Y$_{2}$ZrN$_{3}$ (C2/m, No. 12) by r2SCAN meta-GGA -> total spin moment 0.00 μB/formula unit
LaHfTa5Mo3 (Cmcm) by r2SCAN meta-GGA -> magnetic moment 0.00 μB/formula unit
BiOI (P4/nmm) by HSE06 hybrid DFT -> net moment per formula unit 0.00 μB
AgCuI$_{2}$ (P$\bar{3}$m1, No. 164) by HSE06+D3 -> magnetic moment per formula unit 0.00 μB
MnAt$_{2}$ (C2/m, No. 12) by rVV10 -> total spin moment 0.00 μB per formula unit
Na$_{2}$MgO$_{2}$ (Pnma, No. 62) by r2SCAN meta-GGA -> total magnetic moment 0.00 μB per formula unit
Ba$_{4}$Co$_{2}$Sb$_{2}$O$_{9}$ (Fmmm, No. 69) by r2SCAN meta-GGA (remark: another spin order may be lower) -> magnetic moment 4.90 μB/formula unit
FeCo2B (Cmcm) by DFT (PBE) -> magnetic moment 4.67 μB/formula unit
AuGeTe (Pmn2$_{1}$, No. 31) by r2SCAN meta-GGA -> total magnetic moment per formula unit 0.00 μB
Pt5Ge (C2/m) by r2SCAN meta-GGA -> total spin moment 0.00 μB/formula unit
EuMg$_{5}$ (F$\bar{4}$3m, No. 216) by HSE06 hybrid DFT (remark: another spin order may be lower) -> total magnetic moment per formula unit 7.15 μB
MgHf3S6 (R-3) by r²SCAN+rVV10 -> magnetic moment 0.00 μB per formula unit
Pd4MnNi4 (I4/mmm) by DFT (PBEsol) (remark: another spin order may be lower) -> total magnetic moment 7.22 μB/formula unit
Pb$_{2}$Pd$_{5}$Se$_{6}$ (R$\bar{3}$m, No. 166) by r2SCAN meta-GGA -> total spin moment per formula unit 0.00 μB
MnAu$_{2}$ (I4/mmm, No. 139) by revPBE -> net magnetic moment 4.15 μB/formula unit
sodium thiochromite (P$\bar{3}$m1, No. 164) by DFT (PBEsol) (remark: other calculations of this phase find no net moment) -> total spin moment 3.0 μB per formula unit
zirconium(I) bromide (R$\bar{3}$m, No. 166) by optB86b-vdW -> net magnetic moment per formula unit 0.00 μB
Bi$_{3}$Se$_{2}$S (P$\bar{3}$m1, No. 164) by r²SCAN+rVV10 -> net moment 0.00 μB per formula unit
lanthanum metaborate (Cc, No. 9) by HSE06 hybrid DFT -> total magnetic moment 0.00 μB per formula unit
MnGe3SSe3 (Cm) by BLYP (remark: not the ground state) -> net magnetic moment per formula unit 5.00 μB
Ru$_{3}$Ge$_{4}$As$_{3}$ (Im$\bar{3}$m, No. 229) by r2SCAN meta-GGA -> net moment per formula unit 0.00 μB
Ti$_{2}$NbAu$_{2}$B$_{4}$ (P2$_{1}$/m, No. 11) by r2SCAN meta-GGA -> net magnetic moment per formula unit 0.00 μB
TlCuSe (P4/nmm) by DFT (PBE) -> total magnetic moment 0.00 μB per formula unit
CoNi3Sn4 (P-3m1) by r2SCAN meta-GGA -> net magnetic moment per formula unit 0.00 μB
Th$_{4}$CdGa$_{3}$ (Imm2, No. 44) by r2SCAN meta-GGA -> magnetic moment per formula unit 1.26 μB
Mn$_{2}$SbO$_{6}$ (P4$_{2}$/mnm, No. 136) by r²SCAN+U -> net magnetic moment 7.00 μB/formula unit
Ir$_{6}$P (P4/mmm, No. 123) by DFT (PBE) -> net magnetic moment 0.00 μB/formula unit
Ti$_{5}$CuGa$_{4}$ (P4/mmm, No. 123) by r2SCAN meta-GGA -> magnetic moment per formula unit 0.00 μB
BaAuGaO$_{4}$ (P2/c, No. 13) by r2SCAN meta-GGA -> magnetic moment 0.00 μB/formula unit
La$_{2}$GeSi$_{2}$ (Cmcm, No. 63) by r²SCAN+rVV10 (remark: the magnetic order is undecided) -> total magnetic moment 0.4 μB per formula unit
W$_{2}$FeB$_{2}$ (P4/mbm, No. 127) by DFT-LDA (remark: other calculations of this phase find no net moment) -> net moment per formula unit 1.46 μB
Sc3NiIn2 (P4/mmm) by DFT (PBEsol) -> magnetic moment per formula unit 0.32 μB